DFT results

Within GGA-PBE, ordered Mg₀.₅Zn₀.₅O in P3m1, trigonal is found to have a unit-cell volume (4 atoms) of 49.11 Å³.
Within GGA-PBE, Ni₃Sn₂S₂ in R3̄m, rhombohedral is found to have a conventional cell volume (hexagonal axes) of 354.0 Å³, a number of formula units Z of 3 and a volume per atom of 16.86 Å³.